DFT results

At the r2SCAN+rVV10 level, lanthanum monogermanide (LaGe) [Pnma, #62] (remark: the magnetic order is undecided) shows an unsigned degree of spin polarisation at E_F of 25 %. According to r2SCAN+U, Ca2Co2O5 [Pnma] (remark: the magnetic order is undecided) has an unsigned degree of spin polarisation at E_F of 100 %.